## Al$_{3}$GaP$_{2}$AsSb (space group #25)
HISS results
cell volume: 182.3 Å³
number of formula units Z: 1
volume per atom: 22.78 Å³

## ZrPtSi2 (space group Pmn21)
MACE-MPA-0 (machine-learned potential) results
cell volume V: 125.7 Å³
number of atoms in the cell: 8

## La$_{2}$TaVO$_{8}$ (lanthanum tantalum vanadium oxide) (space group #8)
r2SCAN results
volume of the unit cell (24 atoms): 312.2 Å³

## ScTaN$_{2}$ (scandium tantalum nitride) (space group #194)
r2SCAN results
cell volume V: 85.68 Å³
number of atoms in the cell: 8

## Pr$_{2}$NiTiO$_{6}$ (praseodymium nickel titanium oxide) (space group #225)
PET-OMat-S (machine-learned potential) results
unit-cell volume: 479.1 Å³
number of atoms in the cell: 40

## PtAlO$_{4}$ (platinum aluminum oxide) (space group #47)
PBEsol results
unit cell volume: 120.3 Å³
number of formula units Z: 2
volume per atom: 10.02 Å³

## Zn2SnGeO6 (space group R3)
PBE results
unit-cell volume (hexagonal axes, 30 atoms): 334.1 Å³

## AgTi$_{7}$ intermetallic (space group #225)
rMS-RPBEl results
unit-cell volume (Z = 4): 555.6 Å³
volume per atom: 17.36 Å³

## SnWMoS6 (space group Cm)
rVV10 results
volume of the conventional unit cell: 368.4 Å³
number of atoms in the cell: 18

## SrReTeO$_{6}$ (space group #149)
r2SCAN results
unit cell volume: 132.9 Å³
number of atoms in the cell: 9

## Cd$_{4}$BeTe$_{5}$ (cadmium beryllium telluride) (space group #82)
r2SCAN results
unit-cell volume: 644.6 Å³
number of atoms in the cell: 20

## MgGeO$_{2}$ (space group #12)
PBE results
unit-cell volume: 202.7 Å³
number of formula units Z: 4
volume per atom: 12.67 Å³

## A15 Cr$_{3}$Si
RPBE results
volume of the conventional unit cell: 93.68 Å³
number of formula units Z: 2
volume per atom: 11.71 Å³

## simple cubic Ge
GFN1-xTB (tight binding) results
unit cell volume: 19.82 Å³
number of atoms in the cell: 1

## Hf3Sb2 (space group R-3m)
PBEsol results
unit cell volume (hexagonal axes, 30 atoms): 697.8 Å³

## RbAuBr3 (space group C2/m)
r2SCAN results
volume of the unit cell (Z = 4): 680.2 Å³